First-principles data

Task: estimate the HSE06 result for Sr2ScTaO6 (C2/m).
Answer: calculated smallest direct gap 5.09 eV, calculated Eg^SOC 4.97 eV and calculated minimum direct band gap with spin-orbit coupling 5.05 eV

Task: estimate the HSE06 result for AgBiO2 (P2_1/m).
Answer: calculated smallest direct gap 2.82 eV

Task: estimate the r2SCAN result for Rb2PaPuO6 (P4/mmm).
Answer: calculated smallest direct gap 0.95 eV and calculated Eg^SOC 1.21 eV

Task: estimate the r2SCAN result for Li4SnRuO6 (C2).
Answer: calculated smallest direct gap 0.52 eV and calculated Eg^SOC 0.47 eV

Task: estimate the r2SCAN result for Ba2TaO5 (P1).
Answer: calculated smallest direct gap 0.29 eV

Task: estimate the HSE06 result for Ra2LuAsO6 (Fm-3m).
Answer: calculated smallest direct gap 4.49 eV

Q: What does r2SCAN+U give for K3CrF6 (Fm-3m)?
A: The calculated smallest direct gap is 4.30 eV.

Task: estimate the r2SCAN0 result for Ba2BiInSe5 (Cmc2_1) (on the r2SCAN+rVV10 structure).
Answer: calculated smallest direct gap 2.98 eV

Task: estimate the HSE06 result for PaPuSe4 (P4/mmm).
Answer: calculated smallest direct gap 1.12 eV

Task: estimate the HSE06 result for Rb3DyHo2O6 (C2/m) (remark: 4f levels left out).
Answer: calculated smallest direct gap 5.19 eV

Task: estimate the r2SCAN result for CsBaMg2F7 (P4/mmm).
Answer: calculated smallest direct gap 7.19 eV

Q: What does HSE06 give for cubic RbSrCl3?
A: The calculated smallest direct gap is 6.22 eV.

Task: estimate the HSE06 result for monoclinic double perovskite strontium cobalt tungstate.
Answer: calculated smallest direct gap 3.36 eV and calculated Eg^SOC 3.31 eV

Q: What does HSE06 give for Zn2MnBr8 (C2/m)?
A: The calculated smallest direct gap is 0.71 eV.

Q: What does HSE06 give for YScV2O8 (I-4m2)?
A: The calculated smallest direct gap is 4.31 eV and the calculated Eg^SOC is 4.30 eV.

Q: What does GW (G0W0@r2SCAN) give for GaAlTe2 (P-6m2)?
A: The calculated smallest direct gap is 2.09 eV, the Z_VBM is 0.78, the quasiparticle renormalization factor Z at the CBM is 0.79, the calculated Eg^SOC is 1.45 eV and the calculated minimum direct band gap with spin-orbit coupling is 2.01 eV.